Calculated properties

Compound; Space group; Case; Method; Result
AgNi4Mg5; P4/mmm; -; r2SCAN; "Drude plasma frequency 5.00 eV; root-mean-square Fermi velocity 6.49 ×10⁵ m/s; ρ0λ product 13.7 ×10⁻¹⁶ Ω m²; ħω_p,min 4.38 eV; largest principal plasma frequency 5.28 eV; ρλ product along the best axis 11.9 ×10⁻¹⁶ Ω m²"
InMgCuTe3; Cm; antisite Mg on the Cu sublattice; r2SCAN+rVV10 with HSE06 band edges; "(+/0) CTL above the VBM 1.40 eV; (+/0) CTL below the CBM 0.02 eV"
Au2AgY2; P4/mbm; -; r2SCAN; "modulus of rigidity (G) 24.8 GPa; elastic modulus 68.0 GPa; Poisson ratio (ν) 0.37; mass density 9.86 g/cm^3; bulk modulus (K) 88.0 GPa; elastic anisotropy index Aᵁ 0.39"
double perovskite TaScSr2O6; P2_1/c; interstitial H atom, growth conditions most conducive to defect formation; r2SCAN with HSE06 band edges; "defect formation energy at the valence band maximum (q = +1) -1.64 eV; defect formation energy at the valence band maximum (q = -1) 6.60 eV"